With DFT-r2SCAN, we obtain for BaInSn3 (#63) a CIELAB lightness of 82, a CIELAB a* of 1, a colour coordinate b* of -3 and a chroma C* of 3.
With DFT-r2SCAN, we obtain for BaIrIn2 (#63) a CIELAB lightness of 75, a CIELAB a* of 3, a colour coordinate b* of 5 and a chroma C* of 6.
With DFT-r2SCAN, we obtain for Sr2CuZn4Si3 (#115) a CIELAB lightness of 75, a CIELAB a* of -2, a colour coordinate b* of -2 and a chroma C* of 3.
Calculations on TiTa6Mo2 (#12) with DFT-r2SCAN yield a CIELAB lightness of 77, a CIELAB a* of 3, a colour coordinate b* of 1 and a chroma C* of 3.
With DFT-r2SCAN, we obtain for ZrV4B2 (Cmmm) a CIELAB lightness of 78, a CIELAB a* of -1, a colour coordinate b* of -1 and a chroma C* of 1.
With DFT-r2SCAN, we obtain for SmTl3 (#221) a CIELAB lightness of 88, a CIELAB a* of -2, a colour coordinate b* of 7 and a chroma C* of 7.
With DFT-r2SCAN, we obtain for Ru2Pt3 (R-3m) a CIELAB lightness of 91, a CIELAB a* of 2, a colour coordinate b* of 3 and a chroma C* of 4.
With DFT-r2SCAN, we obtain for Ti8Cu3Ag (P4/mmm) a CIELAB lightness of 83, a CIELAB a* of -3, a colour coordinate b* of 4 and a chroma C* of 5.
Calculations on CrNi9Si2 (#123) with DFT-r2SCAN yield a CIELAB lightness of 84, a CIELAB a* of 2, a colour coordinate b* of 2 and a chroma C* of 3.
Calculations on Sc5BeAl4 (#123) with DFT-r2SCAN yield a CIELAB lightness of 80, a CIELAB a* of -1, a colour coordinate b* of 2 and a chroma C* of 2.
With DFT-r2SCAN, we obtain for Ag2CuSb (#123) a CIELAB lightness of 78, a CIELAB a* of -2, a colour coordinate b* of -5 and a chroma C* of 5.
Calculations on Ca2NiCu3Sb4 (#115) with DFT-r2SCAN yield a CIELAB lightness of 72, a CIELAB a* of -5, a colour coordinate b* of -6 and a chroma C* of 8.
Calculations on Zn3Al9S16 (#160) with DFT-r2SCAN yield a CIELAB lightness of 47, a CIELAB a* of -2, a colour coordinate b* of -5 and a chroma C* of 5.
Calculations on SrCa2Au2 (#127) with DFT-r2SCAN yield a CIELAB lightness of 85, a CIELAB a* of 2, a colour coordinate b* of 11 and a chroma C* of 11.
Calculations on Li2CaIn (#225) with DFT-r2SCAN yield a CIELAB lightness of 74, a CIELAB a* of -2, a colour coordinate b* of 1 and a chroma C* of 2.
Calculations on Y2Pt4AuGe3 (P-4m2) with DFT-r2SCAN yield a CIELAB lightness of 71, a CIELAB a* of 7, a colour coordinate b* of 1 and a chroma C* of 7.
Calculations on YMgAgGa (#216) with DFT-r2SCAN yield a CIELAB lightness of 77, a CIELAB a* of 0.00, a colour coordinate b* of -4 and a chroma C* of 4.
With DFT-r2SCAN, we obtain for CaLaIn4 (#216) a CIELAB lightness of 80, a CIELAB a* of 3, a colour coordinate b* of -2 and a chroma C* of 4.
Calculations on Pd3AuGa4 (R3) with DFT-r2SCAN yield a CIELAB lightness of 83, a CIELAB a* of -1, a colour coordinate b* of 4 and a chroma C* of 4.
With DFT-r2SCAN, we obtain for Ac2AgO4 (#139) a CIELAB lightness of 32, a CIELAB a* of 8, a colour coordinate b* of -6 and a chroma C* of 10.
With DFT-r2SCAN, we obtain for ZrAgSn (#186) a CIELAB lightness of 75, a CIELAB a* of -1, a colour coordinate b* of 0.00 and a chroma C* of 1.
Calculations on Sc6IrCu2 (#71) with DFT-r2SCAN yield a CIELAB lightness of 79, a CIELAB a* of -2, a colour coordinate b* of 8 and a chroma C* of 8.
With DFT-r2SCAN, we obtain for Mo2Ni6Cu (P42/mnm) a CIELAB lightness of 84, a CIELAB a* of -1, a colour coordinate b* of -2 and a chroma C* of 2.
With DFT-r2SCAN, we obtain for YScPtAg (#99) a CIELAB lightness of 74, a CIELAB a* of 1, a colour coordinate b* of 23 and a chroma C* of 23.
With DFT-r2SCAN, we obtain for BaZnGa2Si (#44) a CIELAB lightness of 79, a CIELAB a* of -1, a colour coordinate b* of -6 and a chroma C* of 6.
With r2SCAN+rVV10, we obtain for Ag2SbBr6 (#58) a CIELAB lightness of 47, a CIELAB a* of 1, a colour coordinate b* of -4 and a chroma C* of 4.
Calculations on MnNiRhIn (#216) with DFT-r2SCAN yield a CIELAB lightness of 75, a CIELAB a* of 1, a colour coordinate b* of 5 and a chroma C* of 5.
Calculations on LaCoRuO6 (#149) with r2SCAN+U yield a CIELAB lightness of 55, a CIELAB a* of 14, a colour coordinate b* of 1 and a chroma C* of 14.
Calculations on In3SnSe4 (#139) with r2SCAN+rVV10 yield a CIELAB lightness of 64, a CIELAB a* of 2, a colour coordinate b* of -15 and a chroma C* of 15.
With DFT-r2SCAN, we obtain for Mg2Zr3PdPt2Al (#38) a CIELAB lightness of 81, a CIELAB a* of 0.00, a colour coordinate b* of 7 and a chroma C* of 7.
With DFT-r2SCAN, we obtain for Y5As4S (I4/m) a CIELAB lightness of 64, a CIELAB a* of -1, a colour coordinate b* of -1 and a chroma C* of 2.
With r2SCAN+rVV10, we obtain for KPb2Cl6 (#136) a CIELAB lightness of 38, a CIELAB a* of -2, a colour coordinate b* of 3 and a chroma C* of 3.